First-principles data

Within r2SCAN+rVV10, BiPt$_{4}$Ba$_{2}$Sb$_{3}$ (P$\bar{4}$m2, tetragonal) is found to have an energy above the ground-state hull of 14 meV/atom, a cohesive energy per atom of 4.82 eV atom⁻¹, an electronic DOS g(E$_{F}$) of 0.47 per eV per atom, a band value of the electronic specific heat coefficient of 11.1 mJ/(mol K²), a crystal density of 11.07 g/cc and a ΔH$_{f}$ (incl. SOC) of -0.793 eV atom⁻¹.
Within r2SCAN+rVV10, NbFe$_{2}$Se$_{3}$ (P2$_{1}$/m, monoclinic) is found to have an energy above the ground-state hull of 85 meV/atom, a cohesive energy per atom of 4.69 eV atom⁻¹, an electronic DOS g(E$_{F}$) of 0.18 per eV per atom, a band value of the electronic specific heat coefficient of 2.52 mJ/(mol K²) and a crystal density of 5.97 g/cc.
Within r2SCAN, Mo3Al2Si4 (C2) is found to have an energy above the ground-state hull of 2 meV/atom, a cohesive energy per atom of 5.19 eV atom⁻¹, an electronic DOS g(E$_{F}$) of 0.49 per eV per atom, a band value of the electronic specific heat coefficient of 10.44 mJ/(mol K²) and a crystal density of 6.04 g/cc.
PtCoV$_{6}$ (Pm$\bar{3}$, cubic) was studied in r2SCAN, where its energy above the ground-state hull equals 20 meV/atom, its cohesive energy per atom equals 5.12 eV atom⁻¹, its electronic DOS g(E$_{F}$) equals 0.87 per eV per atom, its band value of the electronic specific heat coefficient equals 16.48 mJ/(mol K²), its crystal density equals 8.89 g/cc and its ΔH$_{f}$ (incl. SOC) equals -0.319 eV atom⁻¹.
Within r2SCAN, CrRhPt4 (Fddd) is found to have an energy above the ground-state hull of 25 meV/atom, a cohesive energy per atom of 5.48 eV atom⁻¹, an electronic DOS g(E$_{F}$) of 1.38 per eV per atom, a band value of the electronic specific heat coefficient of 19.50 mJ/(mol K²), a crystal density of 17.57 g/cc and a ΔH$_{f}$ (incl. SOC) of -0.203 eV atom⁻¹.
HfPuSr$_{2}$N$_{4}$ (P2/m, monoclinic) was studied in r2SCAN, where its energy above the ground-state hull equals 35 meV/atom, its cohesive energy per atom equals 5.48 eV atom⁻¹, its electronic DOS g(E$_{F}$) equals 0.01 per eV per atom, its band value of the electronic specific heat coefficient equals 0.16 mJ/(mol K²), its crystal density equals 8.84 g/cc and its ΔH$_{f}$ (incl. SOC) equals -1.460 eV atom⁻¹.
Bi$_{2}$Rh$_{2}$Ca (P2$_{1}$/m, monoclinic) was studied in r2SCAN, where its energy above the ground-state hull equals 103 meV/atom, its cohesive energy per atom equals 3.91 eV atom⁻¹, its electronic DOS g(E$_{F}$) equals 0.60 per eV per atom, its band value of the electronic specific heat coefficient equals 7.05 mJ/(mol K²), its crystal density equals 9.39 g/cc and its ΔH$_{f}$ (incl. SOC) equals -0.349 eV atom⁻¹.
ZnCu$_{14}$Rh (Amm2, orthorhombic) was studied in r2SCAN, where its energy above the ground-state hull equals 28 meV/atom, its cohesive energy per atom equals 3.87 eV atom⁻¹, its electronic DOS g(E$_{F}$) equals 0.36 per eV per atom, its band value of the electronic specific heat coefficient equals 13.6 mJ/(mol K²) and its crystal density equals 9.35 g/cc.
Within r2SCAN, Pt$_{3}$Rh$_{2}$Ni$_{3}$ (Immm, orthorhombic) is found to have an energy above the ground-state hull of 21 meV/atom, a cohesive energy per atom of 5.31 eV atom⁻¹, an electronic DOS g(E$_{F}$) of 0.86 per eV per atom, a band value of the electronic specific heat coefficient of 16.16 mJ/(mol K²), a crystal density of 15.01 g/cc and a ΔH$_{f}$ (incl. SOC) of -0.074 eV atom⁻¹.
Within r2SCAN+rVV10, ordered TiSe$_{0.5}$S$_{1.5}$ (R$\bar{3}$m, rhombohedral) is found to have an energy above the ground-state hull of 14 meV/atom, a cohesive energy per atom of 5.08 eV atom⁻¹, an electronic DOS g(E$_{F}$) of 0.07 per eV per atom, a band value of the electronic specific heat coefficient of 0.48 mJ/(mol K²) and a crystal density of 3.63 g/cc.
Within r2SCAN, Ba4CuAu3 (Pmm2) is found to have an energy above the ground-state hull of 25 meV/atom, a cohesive energy per atom of 3.37 eV atom⁻¹, an electronic DOS g(E$_{F}$) of 0.73 per eV per atom, a band value of the electronic specific heat coefficient of 13.68 mJ/(mol K²), a crystal density of 7.45 g/cc and a ΔH$_{f}$ (incl. SOC) of -0.581 eV atom⁻¹.
Within r2SCAN, CuPd$_{2}$Ge (Cmcm, orthorhombic) is found to have an energy above the ground-state hull of 75 meV/atom, a cohesive energy per atom of 4.31 eV atom⁻¹, an electronic DOS g(E$_{F}$) of 0.49 per eV per atom, a band value of the electronic specific heat coefficient of 4.64 mJ/(mol K²) and a crystal density of 10.3 g/cc.